Simulation summary

C3H10NO3P in P21; r²SCAN+rVV10; mean Bader basin volume (C) 9.0 Å³; mean Bader basin volume (H) 4.9 Å³; mean Bader basin volume (P) 3.5 Å³; mean Bader basin volume (O) 17.7 Å³; mean Bader basin volume (N) 13.1 Å³
Ca2Zn5Si3 in P4mm; DFT-r2SCAN; mean Bader basin volume (Ca) 13.8 Å³; mean Bader basin volume (Zn) 16.8 Å³; mean Bader basin volume (Si) 22.3 Å³
RaSrMnAmO6 in F-43m; r²SCAN+U; mean Bader basin volume (Ra) 23.4 Å³; mean Bader basin volume (Sr) 17.4 Å³; mean Bader basin volume (Mn) 6.8 Å³; mean Bader basin volume (Am) 14.7 Å³; mean Bader basin volume (O) 12.9 Å³
La4SbSn in C2/c; DFT-r2SCAN; mean Bader basin volume (La) 30.9 Å³; mean Bader basin volume (Sn) 35.8 Å³; mean Bader basin volume (Sb) 41.6 Å³
Co2HfSi2 in I4/mmm; DFT-r2SCAN; mean Bader basin volume (Hf) 13.2 Å³; mean Bader basin volume (Co) 12.8 Å³; mean Bader basin volume (Si) 13.3 Å³
Sc6Cu5Au in Cmmm; DFT-r2SCAN; mean Bader basin volume (Sc) 11.5 Å³; mean Bader basin volume (Cu) 22.2 Å³; mean Bader basin volume (Au) 28.8 Å³
PbS6Sn3 in P21/m; r²SCAN+rVV10; mean Bader basin volume (Pb) 23.3 Å³; mean Bader basin volume (Sn) 18.4 Å³; mean Bader basin volume (S) 27.1 Å³
CuF6FrGa in Imma; DFT-r2SCAN; mean Bader basin volume (Fr) 39.8 Å³; mean Bader basin volume (Cu) 8.7 Å³; mean Bader basin volume (Ga) 6.4 Å³; mean Bader basin volume (F) 13.9 Å³
CaIr2SiTi in I-4m2; DFT-r2SCAN; mean Bader basin volume (Ca) 12.8 Å³; mean Bader basin volume (Ti) 9.9 Å³; mean Bader basin volume (Ir) 26.8 Å³; mean Bader basin volume (Si) 13.4 Å³
Ag2Au6Pd3 in C2/m; DFT-r2SCAN; mean Bader basin volume (Pd) 15.6 Å³; mean Bader basin volume (Ag) 15.0 Å³; mean Bader basin volume (Au) 17.8 Å³
Cs3La2AcS6 in C2/m; r²SCAN+rVV10; mean Bader basin volume (Cs) 38.2 Å³; mean Bader basin volume (La) 21.8 Å³; mean Bader basin volume (Ac) 25.2 Å³; mean Bader basin volume (S) 35.5 Å³
C20H18Fe3N4O18 in P-1; r²SCAN+rVV10; mean Bader basin volume (N) 12.0 Å³; mean Bader basin volume (H) 2.7 Å³; mean Bader basin volume (Fe) 9.5 Å³; mean Bader basin volume (C) 7.4 Å³; mean Bader basin volume (O) 15.6 Å³